## orthorhombic ScHf5Zr2 in Fmm2, #42
DFT (r2SCAN) results
distance to the convex hull: 18 meV atom⁻¹
cohesive energy per atom: 5.90 eV atom⁻¹
electronic DOS g(E_F): 0.63 per eV per atom
bare electronic specific heat coefficient γ: 11.84 mJ/(mol K²)
density: 10.21 g/cm³
E_form (SOC): 0.002 eV atom⁻¹

## Pt4CuZn5 in P4/mmm
DFT (r2SCAN) results
distance to the convex hull: 26 meV atom⁻¹
cohesive energy per atom: 3.91 eV atom⁻¹
electronic DOS g(E_F): 0.24 per eV per atom
bare electronic specific heat coefficient γ: 5.7 mJ/(mol K²)
density: 14.05 g/cm³
E_form (SOC): -0.488 eV atom⁻¹

## tetragonal Fe2CoPt in P4/mmm, #123
DFT (r2SCAN) results
distance to the convex hull: 62 meV atom⁻¹
cohesive energy per atom: 5.15 eV atom⁻¹
electronic DOS g(E_F): 0.46 per eV per atom
bare electronic specific heat coefficient γ: 4.32 mJ/(mol K²)
density: 11.96 g/cm³
E_form (SOC): -0.210 eV atom⁻¹

## cubic Zr3Al2N in P4132, #213
DFT (r2SCAN) results
distance to the convex hull: 55 meV atom⁻¹
cohesive energy per atom: 5.81 eV atom⁻¹
electronic DOS g(E_F): 0.45 per eV per atom
bare electronic specific heat coefficient γ: 6.42 mJ/(mol K²)
density: 5.64 g/cm³

## orthorhombic Ca3Ag2Zn9 in Immm, #71
DFT (r2SCAN) results
distance to the convex hull: 9 meV atom⁻¹
cohesive energy per atom: 2.07 eV atom⁻¹
electronic DOS g(E_F): 0.36 per eV per atom
bare electronic specific heat coefficient γ: 12.0 mJ/(mol K²)
density: 5.92 g/cm³

## monoclinic Hf4Ti2In3N3 in C2/c, #15
DFT (r2SCAN) results
distance to the convex hull: 13 meV atom⁻¹
cohesive energy per atom: 5.85 eV atom⁻¹
electronic DOS g(E_F): 0.42 per eV per atom
bare electronic specific heat coefficient γ: 11.8 mJ/(mol K²)
density: 10.37 g/cm³
E_form (SOC): -1.150 eV atom⁻¹

## tetragonal Sr3Au2 in P4/mbm, #127
DFT (r2SCAN) results
distance to the convex hull: 21 meV atom⁻¹
cohesive energy per atom: 3.12 eV atom⁻¹
electronic DOS g(E_F): 0.75 per eV per atom
bare electronic specific heat coefficient γ: 8.80 mJ/(mol K²)
density: 6.76 g/cm³
E_form (SOC): -0.674 eV atom⁻¹

## tetragonal Zr2Ru5AlSi2 in P4/mbm, #127
DFT (r2SCAN) results
distance to the convex hull: 0.0 meV atom⁻¹
cohesive energy per atom: 6.37 eV atom⁻¹
electronic DOS g(E_F): 0.32 per eV per atom
bare electronic specific heat coefficient γ: 7.5 mJ/(mol K²)
density: 8.55 g/cm³

## monoclinic Mg8PtGe2 in C2/m, #12
DFT (r2SCAN) results
distance to the convex hull: 96 meV atom⁻¹
cohesive energy per atom: 2.79 eV atom⁻¹
electronic DOS g(E_F): 0.20 per eV per atom
bare electronic specific heat coefficient γ: 5.3 mJ/(mol K²)
density: 4.12 g/cm³
E_form (SOC): -0.316 eV atom⁻¹

## orthorhombic SrNiSn4 in Cmcm, #63
DFT (r2SCAN) results
distance to the convex hull: 68 meV atom⁻¹
cohesive energy per atom: 3.55 eV atom⁻¹
electronic DOS g(E_F): 0.49 per eV per atom
bare electronic specific heat coefficient γ: 6.96 mJ/(mol K²)
density: 6.99 g/cm³
E_form (SOC): -0.302 eV atom⁻¹

## orthorhombic Mn5Fe in Cmmm, #65
DFT (r2SCAN) results
distance to the convex hull: 35 meV atom⁻¹
cohesive energy per atom: 3.43 eV atom⁻¹
electronic DOS g(E_F): 0.50 per eV per atom
bare electronic specific heat coefficient γ: 7.14 mJ/(mol K²)
density: 6.77 g/cm³

## tetragonal AgAu6In2 in P42/mnm, #136
DFT (r2SCAN) results
distance to the convex hull: 20 meV atom⁻¹
cohesive energy per atom: 3.26 eV atom⁻¹
electronic DOS g(E_F): 0.24 per eV per atom
bare electronic specific heat coefficient γ: 5.13 mJ/(mol K²)
density: 15.38 g/cm³
E_form (SOC): -0.131 eV atom⁻¹

## tetragonal Ba2RhPt3In4 in P-4m2, #115
DFT (r2SCAN) results
distance to the convex hull: 29 meV atom⁻¹
cohesive energy per atom: 4.35 eV atom⁻¹
electronic DOS g(E_F): 0.53 per eV per atom
bare electronic specific heat coefficient γ: 12.6 mJ/(mol K²)
density: 9.76 g/cm³
E_form (SOC): -0.707 eV atom⁻¹

## tetragonal Sc2NbNi9 in P4/mmm, #123
DFT (r2SCAN) results
distance to the convex hull: 5 meV atom⁻¹
cohesive energy per atom: 5.05 eV atom⁻¹
electronic DOS g(E_F): 0.34 per eV per atom
bare electronic specific heat coefficient γ: 9.7 mJ/(mol K²)
density: 8.04 g/cm³

## V2FePtN in P4/mmm
DFT (r2SCAN) results
distance to the convex hull: 137 meV atom⁻¹
cohesive energy per atom: 5.58 eV atom⁻¹
electronic DOS g(E_F): 0.74 per eV per atom
bare electronic specific heat coefficient γ: 8.70 mJ/(mol K²)
density: 10.2 g/cm³
E_form (SOC): -0.683 eV atom⁻¹

## cubic Dy4Rh7Ge6 in Im-3m, #229
DFT (r2SCAN) results
distance to the convex hull: 0.0 meV atom⁻¹
electronic DOS g(E_F): 0.52 per eV per atom
bare electronic specific heat coefficient γ: 20.7 mJ/(mol K²)
density: 10.34 g/cm³